First-principles data

Pt3Rh3Mg4In2 (space group P4/mmm), 1 + 1 superlattice
functional: rev-vdW-DF2
computed band-gap energy: 0.00 eV

TlPmMgBr6 (space group P-31c, #163)
functional: hybrid DFT (HSE06)
remark: 4f levels left out
computed minimum direct band gap: 4.29 eV
computed band gap in the presence of spin-orbit coupling: 4.22 eV
computed E_g^dir (with SOC): 4.22 eV

β-ruthenium tetraphosphide (space group P-1, #2), C replacing P, lattice site 2i, frac. coords [0.27, 0.43, 0.45]
functional: r2SCAN with HSE06 band edges
remark: further charges may be stable
zero-phonon line for electron capture in charge state 0: 1.10 eV
Franck-Condon shift d_FC for capture of an electron by a center of charge 0: 0.35 eV
average phonon energy for electron capture in charge state 0: 30 meV
lower-bound estimate of the Huang–Rhys parameter S for electron trapping in charge state 0: 11.7
classical energy barrier to non-radiative electron capture by the defect in charge state 0: 0.40 eV
photoluminescence peak energy for radiative recombination of a conduction-band electron with the defect in charge state 0: 0.75 eV

Y7OsBr12 (space group R-3)
functional: r2SCAN+rVV10
Y 4d electron count per atom (filled states): 1.8
occupied Y 4d band center relative to the Fermi level: -3.38 eV
Os 5d electron count per atom (filled states): 7.0
occupied Os 5d band center relative to the Fermi level: -2.39 eV
Br 4p electron count per atom (filled states): 5.4
occupied Br 4p band center relative to the Fermi level: -5.45 eV

Sr3InSn3 (space group C2/m, #12)
functional: DFT (r2SCAN)
ρλ figure of merit along the worst transport axis: 114 ×10⁻¹⁶ Ω m²

YIrAl5 (space group P4/mmm, #123)
functional: DFT (r2SCAN)
free-carrier plasma frequency: 4.7 eV
Fermi velocity v_F (rms): 0.81 ×10⁶ m/s
DOS at E_F summed over both spin channels: 0.23 per eV per atom
dimensionless electron–phonon coupling (EPC) strength λ: 0.25
electron–phonon transport coupling constant λ_tr: 0.25
phonon energy at which the cumulative transport electron-phonon coupling reaches half its total: 21 meV

Ti6Mn3TlIn2 (space group Cmmm, #65)
functional: DFT (r2SCAN)
electronic DOS in a window of about ±0.4 eV centered on the Fermi energy: 0.534 states/eV per atom
max. Γ phonon freq. (computed cell): 303.6 cm-1
mixing energy relative to Ti2MnIn and Ti2MnTl in the P4/mmm structure: 1.230 meV/atom

Mg6In5Bi (space group Immm, #71)
functional: DFT (r2SCAN)
density of states at the Fermi energy: 0.36 per eV per atom

Sn0.738Zr0.262O2 (space group P42/mnm, #136), statistically disordered mixed crystal
functional: DFT (r2SCAN)
⟨d_NN(Sn–O)⟩: 2.07 Å
⟨d_NN(Zr–O)⟩: 2.10 Å

SiGe (space group C2), neutral Si vacancy (site 1 of 3), 30-atom cell, Ge-rich
functional: DFT (PBEsol)
ΔE_f: 2.92 eV

Ta4SnC2As (space group P-6m2, #187)
functional: DFT (r2SCAN)
spectral width of the indefinite-permittivity range: 0.00 eV
⟨ε_2^inter⟩ (800–2500 nm): 38

SrCaCoF7 (space group Pnma, #62)
functional: r2SCAN+U
√⟨u_a²⟩ of Sr at 298 K: 0.119 Å
rms vibrational amplitude of Sr in the b direction at 298 K: 0.086 Å
Sr c-axis RMS displacement at 298 K: 0.093 Å
√⟨u_a²⟩ of Ca at 298 K: 0.097 Å
rms vibrational amplitude of Ca in the b direction at 298 K: 0.093 Å
Ca c-axis RMS displacement at 298 K: 0.085 Å